First-principles data

## corundum-type indium(III) oxide, temperature: 900, bands: hse06, carriers: electrons, doping: 19
AMSET without the carriers' screening of phonons (r2SCAN's bands fitted to HSE06's, with spin-orbit coupling) results
electron mobility at 900 K (AMSET): 32 cm² V⁻¹ s⁻¹
AMSET-calculated n-type mobility at 900 K along the axis with the second-highest mobility: 33 cm² V⁻¹ s⁻¹
relative contribution of polar optical phonons to electron scattering in the pure crystal at 900 K: 99 %
electron POP scattering rate at 900 K (undoped crystal): 239.2 per ps
electron mobility at n = 10¹⁹ cm⁻³ and 900 K (AMSET): 27 cm² V⁻¹ s⁻¹
electron conductivity σ_n at 900 K (10¹⁹ electrons/cm³, AMSET): 44 S/cm